First-principles data

Q: What does r²SCAN+rVV10 give for SrUBr6 (space group C2/c)?
A: The other spins edge below the valence band top is 1.36 eV and the other spins edge above the conduction band bottom is 0.95 eV.

Task: estimate the r²SCAN result for CsGaF4 (space group P4/mmm).
Answer: quadrupole coupling size (Ga) 38.5 MHz and highest NQR line (Ga) 19.2 MHz

Q: What does r²SCAN+rVV10 give for CaF2-type NiSi2(111) grown on monoclinic HfO2(10-1) (remark: this method failed a lab check: work of separation)?
A: The work of separation is 1.34 J/m².

Q: What does Boltzmann equation in r²SCAN give for La3GaTe2 (space group C2/m) (temperature: 300)?
A: The mean width of the phonons, as a share of their frequency, at 300 K by the Boltzmann equation in r2SCAN is 0.56 % and the share of the lattice thermal conductivity that is tunnelling between modes at 300 K by the Boltzmann equation in r2SCAN is 3.17 %.

Q: What does SevenNet-l3i5 (machine-learned potential) give for Hf2PdSi2 (space group P4/mbm)?
A: The bulk modulus is 152 GPa.

Task: estimate the r²SCAN+SOC result for Mg4IrPtSi2 (space group P-6m2).
Answer: volume 16.7 Å³/atom

Q: What does r²SCAN+rVV10 give for amorphous aluminum lanthanum yttrium hafnium oxide (La/(Al+La+Y+Hf) = 0.3, Y/(Al+La+Y+Hf) = 0.21, Hf/(Al+La+Y+Hf) = 0.08) (remark: a learned potential made the glass)?
A: The Cahill-Pohl minimum thermal conductivity at 300 K is 0.94 W/(m K), the Cahill-Pohl minimum thermal conductivity at high temperature is 1.1 W/(m K), the longitudinal speed of sound is 5.32 km/s and the transverse speed of sound is 2.79 km/s.

Q: What does r²SCAN+rVV10 give for C13H23ClO (space group P2_1)?
A: The volume is 7.9 Å³/atom.

Task: estimate the r²SCAN result for ScMn2Al5 (space group I4/mmm).
Answer: largest atomic moment 3.10 μB, magnetisation 0.00 T, size of the spin polarisation at Fermi level 0.00 % and lead of parallel spins over the best other order -13 meV per magnetic atom

Task: estimate the r²SCAN+rVV10 result for amorphous tantalum lanthanum silicon oxide (La/(Ta+La+Si) = 0.19, Si/(Ta+La+Si) = 0.07) (remark: a learned potential made the glass).
Answer: mean Born charge (La) 4.49 e, mean Born charge (O) -2.41 e, mean Born charge (Si) 3.73 e and mean Born charge (Ta) 5.89 e

Q: What does r²SCAN give for BaRuZn3 (space group Imma)?
A: The width of hyperbolic range is 0.00 eV and the mean interband ε2 from 800 to 2500 nm is 24.

Task: estimate the r²SCAN+rVV10 result for Rb2Ag2ZrS4 (space group C222).
Answer: quadrupole coupling size (Zr) 0.262 MHz, highest NQR line (Zr) 0.071 MHz, field gradient Vzz (S) 5.63 ×10²¹ V/m², field gradient's asymmetry (S) 0.60, quadrupole coupling size (S) 9.45 MHz and highest NQR line (S) 5.00 MHz

Task: estimate the r²SCAN result for Li2SrRu2O7 (space group I4/mmm).
Answer: largest spin moment within a sphere 1.28 μB

Task: estimate the PBE0 result for a pair made of Hf-site Y and a vacancy on the O sublattice in o-HfO2 (space group Pca2_1).
Answer: transition level above valence band (+2/+1) 0.73 eV, transition level above valence band (+1/0) 4.26 eV, transition level above valence band (0/-1) 4.81 eV and transition level above valence band (-1/-3) 5.88 eV

Task: estimate the r²SCAN result for Pd5Ag3 (space group Fmmm).
Answer: elastic constant (C11) 237 GPa, elastic constant (C12) 130 GPa, elastic constant (C13) 87.9 GPa, elastic constant (C22) 191 GPa, elastic constant (C23) 128 GPa and elastic constant (C33) 238 GPa

Task: estimate the r²SCAN result for Ba3Fe2O5Te (space group P4/mmm).
Answer: elastic constant (C11) 144 GPa, elastic constant (C12) 88.5 GPa, elastic constant (C13) 51.6 GPa, elastic constant (C33) 119 GPa, elastic constant (C44) 50.6 GPa and elastic constant (C66) 80.9 GPa

Task: estimate the r²SCAN result for LaInGa (space group P3m1).
Answer: computed band gap 0.00 eV

Task: estimate the r²SCAN+U result for CoSn(BO3)2 (space group R-3).
Answer: electron effective mass 0.88 m_e

Q: What does r²SCAN give for La3Pt4Si2 (space group C2/m)?
A: The bulk modulus is 112 GPa.

Task: estimate the r²SCAN result for HfZr3Al8 (space group R3m).
Answer: bulk modulus 123 GPa

Q: What does phonons alone in r²SCAN, at 300 K give for Sc3GeSe2 (space group Immm)?
A: The mean free path of electrons at 300 K in r2SCAN, with any correction for spin-orbit coupling is 10.3 nm and the phonon-limited resistivity at 300 K is 19.64 μΩ cm.

Q: What does PBEsol give for PtNiGeSi (space group Pmm2)?
A: The lowest optical phonon at the zone centre (negative if imaginary) is 126.7 cm⁻¹.

Task: estimate the r²SCAN result for TiTa5W6 (space group Immm).
Answer: states at the Fermi level 0.89 per eV per atom

Q: What does r²SCAN give for BaCa2RhO5 (space group Immm)?
A: The computed band gap is 0.24 eV.